Computed values

HSE06 with spin–orbit coupling predicts that holes in Cs3CdH5 (I4/mcm) has a thermoelectric power (TEP) at 600 K with doping of 1e+18 per cubic centimetre of 563 μV K⁻¹, a thermoelectric power (TEP) at 600 K with doping of 1e+19 per cubic centimetre of 366 μV K⁻¹, a thermoelectric power (TEP) at 600 K with doping of 1e+20 per cubic centimetre of 182 μV K⁻¹ and a thermoelectric power (TEP) at 600 K with doping of 1e+21 per cubic centimetre of 58 μV K⁻¹.
r2SCAN+rVV10 predicts that melt-quenched amorphous Ta0.52Ba0.19Ti0.17Ge0.12O2.07 (remark: a learned potential made the glass) has an electronic dielectric constant of 3.98 and an ε_static of 16.9.